Calculated properties

## Ag2SnTeSe2 (space group Cmc21)
r²SCAN+rVV10 results
ρ: 5.88 g/cc
formation energy with respect to competing phases: 61 meV/atom
E_coh: 3.15 eV/atom

## SrRu2Zn2B (space group P4/mmm)
r2SCAN meta-GGA results
net magnetization: 0.067 T
electron spin polarisation at ε_F: -33 %

## Sc4IrZn (space group F-43m)
r2SCAN meta-GGA results
ε′(633 nm): 6.1
ε_2 at 633 nm: 27

## SrIrCl6 (space group C2/c)
r²SCAN+rVV10 results
total magnetic moment per atom: 0.12 μB/atom

## Ru2Co5, thin film exposing the (0001) face, thickness ≈ 14 Å, indexed as {111} in the underlying cubic cell
HSE06 hybrid DFT results
remark: doubtful
workfunction: 5.42 eV

## Na8Ga2O7 (space group P21/c), Mg_Na center, 4e Wyckoff site, (x, y, z) = (-0.0, 0.23, 0.13)
r²SCAN with HSE06 band edges results
remark: further charges may be stable
transition level ε(+/0) measured from the VBM: 3.90 eV
donor ionization energy (+/0): 0.08 eV

## ZnIn2SnO6 (space group Ibca)
HSE06 hybrid DFT results
theoretical minimum direct energy gap: 2.65 eV

## V4WMo3 (space group Pmmm)
r2SCAN meta-GGA results
V 3d projected DOS at the Fermi level (states/eV per V atom): 0.60
W 5d projected DOS at the Fermi level (states/eV per W atom): 0.47
Mo 4d projected DOS at the Fermi level (states/eV per Mo atom): 0.45